Computed values

With DFT (PBEsol), we obtain for orthorhombic Zn<sub>2</sub>ScNO<sub>2</sub> [Cmc2<sub>1</sub>] a unit-cell volume of 294.9 Å³ and a number of atoms in the cell of 24.
Calculations on CsCl-type InTe with mBEEF yield a conventional cell volume (Z = 1) of 56.28 Å³.
Calculations on monoclinic LaYSbBi [Cm] with DFT (PBEsol) yield a unit cell volume (8 atoms) of 255.0 Å³.
Calculations on GdV6Ge4Si2 [P6/mmm] with PBE+U yield a unit cell volume (13 atoms) of 199.9 Å³.